[r2SCAN+U] Ba3CaO9U2 (P-3m1): distance to the convex hull = 0.0 meV per atom, ρ_calc = 7.05 g cm⁻³
[r2SCAN+rVV10] Fm-3m PtIn2(111) on F-43m ZnS(111)B, fit 4 (remark: this method failed a lab check: work of separation): ideal work of separation = 1.21 J/m^2
[DFT-HSE06] As3Cs5CuSe12Y9 (P321): calculated bandgap = 1.3 eV
[DFT-r2SCAN] GaNi2Zn (P4/mmm): compression modulus = 173 GPa
[DFT-PBEsol] wurtzite AlAs (P63mc), -2% uniaxial strain along [0001]: average lateral strain = 0.426 %
[DFT-r2SCAN] ordered Na0.375Li0.625Cl (R-3m): hole effective mass in the ab plane = 2.4 m_0, hole mass parallel to the c-axis = 2.8 m_0
[r2SCAN+rVV10] Br6K3Np (P21/c): distance to the convex hull = 39 meV per atom, E_coh = 3.62 eV atom⁻¹, ρ_calc = 3.89 g cm⁻³, formation enthalpy with spin-orbit coupling = -1.936 eV atom⁻¹
[r2SCAN+U] LiVCl3 (C2/m): hole effective mass along the a axis = 14 m_0, mh* (⊥ ab plane) = 15 m_0, hole effective mass along [010] = 42 m_0
[r2SCAN+rVV10 with HSE06 band edges] Cmce P(010) on R-3m RbHoS2(11-20) (remark: 4f levels left out): valence band offset (film relative to the substrate) = 1.14 eV, conduction band offset (film relative to the substrate) = -1.62 eV
[DFT-r2SCAN] HfNi4Sb4Ti2 (I-42m), at 600 K: median mean free path of heat-carrying phonons = 43 nm, median velocity of the phonons responsible for heat conduction = 2.7 km/s, median relaxation time of heat-carrying phonons = 13 ps
[DFT-r2SCAN] Ca3Ge3Ir2 (Cmcm): magnetic moment = 0.0 μB per atom
[DFT-PBEsol] CdZnSSe (P-4m2) (remark: without LO-TO splitting): top zone-centre optical mode = 295 cm⁻¹
[DFT-r2SCAN] As3Au2La2 (C2/m): rigidity modulus = 36.0 GPa, Young's modulus of elasticity = 93.2 GPa, Poisson's ratio σ = 0.29, ρ_calc = 8.80 g cm⁻³, inverse volume compressibility = 73.2 GPa, universal anisotropy = 0.67
[DFT-r2SCAN] YRuRhP2 (I-4m2): Fermi-level DOS projected onto Y 4d orbitals (per eV per Y atom) = 0.40, Fermi-level DOS projected onto Ru 4d orbitals (per eV per Ru atom) = 0.57, Fermi-level DOS projected onto Rh 4d orbitals (per eV per Rh atom) = 0.33, Fermi-level DOS projected onto P 3p orbitals (per eV per P atom) = 0.16
[DFT-PBEsol] Ca3N6W2 (I4/mmm), +1% biaxial strain in the (001) plane: electronic density of states near the Fermi level (within about 0.4 eV) = 0.093 states/eV per atom, strain energy = 2.750 meV per atom, ⟨σ∥⟩ (tension positive) = 3.511 GPa
[HISS] AlB2-type zirconium boride, +4.5% shear strain between [0001] and [1-100]: minimum optical phonon frequency ω_min at the Γ point (imaginary modes negative) = 441.5 cm⁻¹